Calculated properties

We ran r²SCAN+rVV10 on Cl6 K2 Rb1 Tl3 [C2/m] and found that its volume is 32.1 Å³/atom.